First-principles data

DFT-r2SCAN gives ordered Mg0.25Hg0.5Zn0.25Te [P3m1, trigonal] (with the lattice vectors of CdHg2ZnTe4) a lowest optical phonon at the zone centre (negative if imaginary) of 18.47 cm⁻¹.
PET-OMat-S (machine-learned potential) predicts that PdNiGeSi [Pmn21] has a lowest optical phonon at the zone centre (negative if imaginary) of 93.12 cm⁻¹.
DFT-PBEsol gives wurtzite beryllium sulphide (ε_biax = -1% in the (0001) plane) a lowest optical phonon at the zone centre (negative if imaginary) of 156.2 cm⁻¹, a mean lattice thermal conductivity at 300 K of 165.1 W/(m K), a lattice thermal conductivity across the c axis at 300 K of 172.3 W/(m K), a lattice thermal conductivity along the c axis at 300 K of 150.6 W/(m K) and a mean lattice thermal conductivity at 300 K with a single isotope of each element of 182.0 W/(m K).
HSE06+D3 gives AuS2Cl [C2221, orthorhombic] a lowest optical phonon at the zone centre (negative if imaginary) of 45.15 cm⁻¹.
GAM predicts that CrIn4 [Im-3m, cubic] has a lowest optical phonon at the zone centre (negative if imaginary) of 41.65 cm⁻¹.
DFT-PBEsol predicts that TeO3 (tellurium trioxide) [R-3c, rhombohedral] has a lowest optical phonon at the zone centre (negative if imaginary) of 199.6 cm⁻¹, a mean electronic relative permittivity of 5.344 and a long-wavelength refractive index (mean over directions) of 2.312.
DFT-r2SCAN gives ordered In0.8Al0.2P0.2As0.8 [Imm2, orthorhombic] a lowest optical phonon at the zone centre (negative if imaginary) of 46.38 cm⁻¹.
DFT-r2SCAN gives InAlP2 [I-42d] a lowest optical phonon at the zone centre (negative if imaginary) of 86.13 cm⁻¹.
DFT-HSE06 predicts that tetragonal potassium niobium oxide (uniaxially strained by -1% along [001]) has a lowest optical phonon at the zone centre (negative if imaginary) of -140.5 cm⁻¹.
r2SCAN+D4 predicts that NaCuC2 [P4/mmm, tetragonal] (uniaxial [100] strain of +1%, laterally clamped) has a lowest optical phonon at the zone centre (negative if imaginary) of 99.69 cm⁻¹.
PET-MAD-S 1.6 (machine-learned potential) predicts that LuPd [Cmcm, orthorhombic] (with the lattice vectors of YPd) has a lowest optical phonon at the zone centre (negative if imaginary) of 77.38 cm⁻¹.
DFT-HSE06 predicts that WNb2Rh3 [P4/mmm, tetragonal] has a lowest optical phonon at the zone centre (negative if imaginary) of 79.42 cm⁻¹.